Computed values

compound  space group  functional  net magnetic moment [μB per formula unit]
Sr5Co16Si8  Cmmm  r²SCAN  18.56
Th2Au2InAl  P-4m2  r²SCAN  0.00